Simulation summary

1. Cs2P2S6 (space group Immm): DFT (r2SCAN) volume of the conventional unit cell 631.4 Å³, number of atoms in the cell 20
2. Sb₂AlNAs₂ (space group P3m1, #156): DFT (r2SCAN) volume of the conventional unit cell 145.0 Å³, number of atoms in the cell 6
3. Cu2ZnSnSe4 (space group I-42m): r2SCAN+rVV10 volume of the conventional unit cell 364.3 Å³, number of atoms in the cell 16, volume per atom 22.77 Å³
4. Ca₄GeBr₄ (space group P4̄3m, #215): PET-OMat-S (machine-learned potential) volume of the conventional unit cell (9 atoms) 326.2 Å³, volume per atom 36.25 Å³